cubic Fe4MoTi (space group #216) by r²SCAN → titanium site moment -0.42 Bohr magnetons, molybdenum site moment 0.25 Bohr magnetons, iron site moment 2.55 Bohr magnetons
SrPuO3 (space group Pnma) by r²SCAN → plutonium site moment 3.58 Bohr magnetons
rhombohedral Fe9Ta2Sc (space group #166) by r²SCAN → scandium site moment -0.42 Bohr magnetons, tantalum site moment -0.64 Bohr magnetons
tetragonal CuCoScSi2 (space group #119) by r²SCAN → scandium site moment 0.07 Bohr magnetons, cobalt site moment 1.17 Bohr magnetons, copper site moment 0.08 Bohr magnetons
orthorhombic PaP2O7 (space group #19) by r²SCAN → protactinium site moment 0.81 Bohr magnetons
cubic InNiCoTi (space group #216) by r²SCAN → cobalt site moment 1.53 Bohr magnetons, nickel site moment 0.54 Bohr magnetons
Ni2InO4 (space group Fd-3m) by r2SCAN+U → nickel site moment 1.47 Bohr magnetons
monoclinic InAgBa4 (space group #15) by r²SCAN → silver site moment -0.06 Bohr magnetons, indium site moment 0.04 Bohr magnetons
cubic Cu3Na4CsF12 (space group #204) by r²SCAN → copper site moment 0.51 Bohr magnetons, fluorine site moment 0.04 Bohr magnetons
cubic PdRhFe4 (space group #216) by r²SCAN → iron site moment 2.90 Bohr magnetons, rhodium site moment 0.81 Bohr magnetons, palladium site moment 0.33 Bohr magnetons
Li6CrBr8 (space group I4/mmm) by r2SCAN+U → chromium site moment 3.60 Bohr magnetons
tetragonal VTiO4 (space group #109) by r2SCAN+U → vanadium site moment 0.82 Bohr magnetons
FrEuBr3 (space group Cmcm) by r2SCAN+rVV10 → europium site moment 6.89 Bohr magnetons
EuLuSi4N7 (space group P63mc) by r²SCAN → europium site moment 6.86 Bohr magnetons
AgV(SO4)2 (space group R-3) by r2SCAN+U → vanadium site moment 1.58 Bohr magnetons
monoclinic TaGdPb2O6 (space group #12) by r²SCAN → gadolinium site moment 6.85 Bohr magnetons
tetragonal CoK2I5 (space group #107) by r2SCAN+U+rVV10 → cobalt site moment 2.41 Bohr magnetons
orthorhombic NiMo3 (space group #65) by r²SCAN → nickel site moment 0.06 Bohr magnetons
monoclinic Ga3Mn6V (space group #11) by r²SCAN → vanadium site moment -2.01 Bohr magnetons
monoclinic Pd8Fe2As (space group #12) by r²SCAN → iron site moment 3.50 Bohr magnetons
monoclinic HfU2Na2Te6 (space group #12) by r2SCAN+rVV10 → uranium site moment 2.69 Bohr magnetons, hafnium site moment 0.14 Bohr magnetons
tetragonal Ni5Co4Fe4 (space group #87) by r²SCAN → iron site moment 3.04 Bohr magnetons, cobalt site moment 1.90 Bohr magnetons
monoclinic GaZn2Ca8 (space group #12) by r²SCAN → zinc site moment 0.13 Bohr magnetons, gallium site moment 0.15 Bohr magnetons
orthorhombic Al4EuBaO8 (space group #44) by r²SCAN → europium site moment 6.77 Bohr magnetons